Fe3Co2Al [No. 123] by r²SCAN => cell volume V (Z = 1) 69.00 Å³